Crystal	Symmetry	Case	Method	Remark	Result
In3 Sc5 Sr1	P63/mcm	-	r²SCAN	-	site-resolved magnetic moment (In) -0.04 Bohr magnetons
ordered TiP0.5Sb0.5	P63/mmc	+1% uniaxial deformation along [11-20]	r²SCAN	-	electronic density of states near the Fermi level (within about 0.2 eV) 0.364 states/eV per atom; ΔE vs. the undeformed cell 0.777 meV atom⁻¹; uniaxial tensile stress (negative in compression) 1.499 GPa
Hf1 O12 Y4 Zr2	P-1	-	r²SCAN+rVV10	doubtful	electron band mass 1.91 m_0
LiNbO3-type magnesium metastannate	-	Mg interstitial	r²SCAN with HSE06 band edges	further charges may be stable	charge-state transition level (2+/+) referenced to the VBM 3.98 eV; charge-state transition level (2+/+) under the CBM 0.16 eV; charge-state transition level (+/0) referenced to the VBM 4.10 eV; charge-state transition level (+/0) under the CBM 0.04 eV
ordered CoSeI0.5Cl0.5	Pmm2	-	r²SCAN+rVV10	-	average volume per atom 21.4 Å3/atom
Cu1 Pt1 Y2	Pmn21	-	r²SCAN	-	average Y Bader charge 1.63 e; average Pt Bader charge -2.18 e; average Cu Bader charge -1.08 e
NpO2F2	R-3m	sheet, 3 layers	MS0	-	highest spin moment of any atom 1.062 Bohr magnetons
Ba5(AsO4)2(SO4)S	Pm	-	r²SCAN	-	incompressibility 57 GPa
Cr5 Fe1	Cmmm	-	r²SCAN	-	avg. Im ε_inter for λ from 800 to 2500 nm 19
Li2 S3 Ti1	C2/c	-	r²SCAN	-	high-frequency dielectric constant ε∞ 9.06; min. optical phonon freq. (Γ point) -32 cm^-1; maximum zone-center phonon frequency with LO-TO splitting 416 cm^-1
Tl4Br3Cl	P2/c	-	r²SCAN+rVV10	-	EFG Vzz (Cl) 0.23 ×10²¹ V/m²; ηQ(Cl) 0.16; magnitude of the Cl quadrupole coupling constant 0.455 MHz; position of the highest-frequency peak in the chlorine NQR spectrum 0.229 MHz
C5H6N2	P212121	-	r²SCAN+rVV10	-	stiffness coefficient c11 18.3 GPa; stiffness coefficient c12 10.9 GPa; stiffness coefficient c13 7.3 GPa; stiffness coefficient c22 18.0 GPa; stiffness coefficient c23 6.5 GPa; stiffness coefficient c33 28.5 GPa
N (nitrogen)	P-1	at p = 2 GPa	DFT-LDA	-	lowest ω_opt(Γ) (< 0 if imaginary) 115.8 cm^-1
Ca3 Fe2 O8 Tl1	Pmm2	-	r²SCAN+U	-	average volume per atom 12.3 Å3/atom
B2 In1 Ir5 Y2	P4/mbm	-	r²SCAN	-	density of states at the Fermi level with spin-orbit coupling 0.23 per eV per atom
Cl4 Li1 Ni1	P-1	-	r²SCAN+U+rVV10	-	magnitude of the Ni quadrupole coupling constant 5.36 MHz; position of the highest-frequency peak in the nickel NQR spectrum 3.01 MHz
β-sodium disulfide	-	absolute temperature 300 K	r²SCAN	-	lattice thermal conductivity κL 1.9 W/m-K; isotopically pure κph 1.9 W/m-K; κph with boundary scattering for 100 nm grains 1.7 W/m-K; lattice thermal diffusivity (D_lat) 1.1 mm²/s; CV/V 1.75 MJ/(m³ K); heat-capacity-weighted phonon–phonon linewidth in per cent of frequency 4.5
B1 Ga5 In1 P7	R3m	-	GGA-PBEsol	-	single-crystal elastic constant C44 45.66 GPa; Poisson's ratio (Hill) 0.260; Vickers hardness (empirical model) 7.444 GPa; longitudinal wave velocity of the polycrystalline aggregate 6.027 km s⁻¹; transverse sound velocity vt of the polycrystalline aggregate 3.433 km s⁻¹; θD from elastic constants 421.4 K
Sc12InAl3	P4/mmm	-	r²SCAN	-	density of electronic states at εF 0.72 per eV per atom
Ni3Si0.5Ga0.5	Pm-3m	random alloy	r²SCAN	-	average magnitude of the local Ni spin moment (atomic spheres) 0.26 Bohr magnetons
Sr2ZnHfS5	Cmc21	holes	HSE06 + SOC	-	S (900 K, doping 1e+18 cm⁻³) 686 μV/K; S (900 K, doping 1e+19 cm⁻³) 489 μV/K; S (900 K, doping 1e+20 cm⁻³) 296 μV/K; S (900 K, doping 1e+21 cm⁻³) 130 μV/K
Lu1 O8 Sc1 Ta2	P2	-	B3LYP	-	calculated bandgap energy 6.06 eV
Bi2 C1 Hf3	Immm	-	r²SCAN+rVV10	-	first-neighbor distance r(Hf–C) 2.19 Å; first-neighbor distance r(Hf–Bi) 3.17 Å
F9 Fe10 O11	Pm	-	HSE	-	calculated lowest direct bandgap 2.03 eV